| crystal | symmetry | case | theory | result |
|---|---|---|---|---|
| In4GaPAs4 | No. 160 | - | GGA-PBEsol | lowest zone-centre optic mode frequency (negative when imaginary) 32.49 cm^-1 |
| Fe2IrZn | No. 123 | - | HSE06 hybrid DFT | lowest zone-centre optic mode frequency (negative when imaginary) 133.8 cm^-1 |
| In3Ga2P3As2 | No. 160 | - | r2SCAN meta-GGA | lowest zone-centre optic mode frequency (negative when imaginary) 36.60 cm^-1 |
| SrYIn4 | No. 119 | - | GGA-PBEsol | lowest zone-centre optic mode frequency (negative when imaginary) -45.22 cm^-1 |
| CoRu7 | Fm-3m | - | GGA-PBEsol | lowest zone-centre optic mode frequency (negative when imaginary) 114.7 cm^-1 |
| CaTlSbBr2Cl4 | No. 5 | -3% [001] uniaxial strain | r2SCAN meta-GGA | lowest zone-centre optic mode frequency (negative when imaginary) 16.46 cm^-1; ⟨ε∞⟩ 3.580; long-wavelength index of refraction (isotropic average) 1.892 |
| K2NiF4-type Sr2VO4 | - | biaxially strained by +3% in the (001) plane | GGA-PBEsol | lowest zone-centre optic mode frequency (negative when imaginary) 111.4 cm^-1 |
| TaNi5 | No. 65 | keeping the VNi5 lattice | r2SCAN meta-GGA | lowest zone-centre optic mode frequency (negative when imaginary) 168.5 cm^-1 |
| YAl2InO6 | R-3 | - | SevenNet-l3i5 (machine-learned potential) | lowest zone-centre optic mode frequency (negative when imaginary) 84.33 cm^-1 |
| Nb3W | No. 225 | - | DFT-LDA | lowest zone-centre optic mode frequency (negative when imaginary) 168.1 cm^-1 |
| Ga2AlTe3 | No. 12 | under uniaxial strain of +2.4% in the [010] direction, other dimensions fixed | r2SCAN+D3(BJ) | lowest zone-centre optic mode frequency (negative when imaginary) 41.66 cm^-1 |
| HfPdAgAl | No. 216 | at a pressure of 10 GPa | r2SCAN meta-GGA | lowest zone-centre optic mode frequency (negative when imaginary) 118.2 cm^-1 |